| formula | symmetry | theory | result |
|---|---|---|---|
| rock-salt BaTe | Fm-3m | DFT (PBEsol) | unit-cell volume (8 atoms) 334.7 Å³ |
| Au4PbGe | I-4m2 | DFT (PBE) | unit-cell volume 256.0 Å³; number of atoms in the cell 12 |
| 1T-platinum diselenide | - | DFT-LDA | unit-cell volume (3 atoms) 57.76 Å³ |
| InBAl2Sb4 | Pmm2 | PET-OMAD-S (machine-learned potential) | unit-cell volume 215.9 Å³; number of formula units Z 1; volume per atom 26.98 Å³ |
| CsCrP2Se7 | C2 | MACE-MPA-0 (machine-learned potential) | unit-cell volume (Z = 2) 688.4 Å³ |
| WMoN2 | P3m1 | PET-MAD-S 1.6 (machine-learned potential) | unit-cell volume (8 atoms) 80.58 Å³ |
| WOsRh2 | P4/mmm | DFT (r2SCAN) | unit-cell volume 56.76 Å³; number of atoms in the cell 4 |
| AgSrTeF | P4/nmm | r²SCAN+rVV10 | unit-cell volume (8 atoms) 178.1 Å³; volume per atom 22.26 Å³ |
| RuIrSi2 | P4/mmm | DFT (r2SCAN) | unit-cell volume (4 atoms) 51.24 Å³ |
| HgVF6 | R-3 | DFT (PBEsol) | unit-cell volume (hexagonal axes, 24 atoms) 339.5 Å³ |
| V2WSe2S4 | P3m1 | r²SCAN+rVV10 | unit-cell volume 173.2 Å³; number of atoms in the cell 9 |
| WAgPtNi | I-4m2 | DFT (PBEsol) | unit-cell volume (8 atoms) 113.5 Å³ |
| Hf2GeSiO8 | I-4 | DFT (PBEsol) | unit-cell volume (24 atoms) 237.7 Å³ |
| RbInF2Cl2 | P4/mmm | DFT (r2SCAN) | unit-cell volume 146.2 Å³; number of atoms in the cell 6; volume per atom 24.37 Å³ |
| C3Si5 | P3m1 | PET-OMAD-S (machine-learned potential) | unit-cell volume (Z = 1) 92.48 Å³; volume per atom 11.56 Å³ |
| HfTa5C5 | C2/m | DFT (r2SCAN) | unit-cell volume 267.1 Å³; number of atoms in the cell 22 |